{"compound": "Ta2GaC MAX phase", "method": "WC", "volume of the conventional unit cell (8 atoms) [Å³]": 112.9, "volume per atom [Å³]": 14.12}